Computed values

formula	symmetry	theory	energy above hull [meV/atom]	cohesive energy [eV/atom]	states at Fermi level [per eV per atom]	unenhanced Sommerfeld coefficient [mJ/(mol K²)]	density [g/cm³]
Mg5Rh6Al	Immm, #71	r2SCAN	0.0	4.34	0.41	11.5	7.34